Within HSE06 hybrid DFT, rhombohedral Mg4VO5 [R-3m] (temperature: 300) is found to have a share of the heat-carrying phonons' scattering that is by four-phonon collisions at 300 K by the Boltzmann equation in HSE06 of 10.5 %, a free path beyond which half of the heat is carried at 300 K by the Boltzmann equation in HSE06 of 20.1 nm and a rise in the lattice thermal conductivity in HSE06 at 300 K with one isotope of each element of 8.6 %.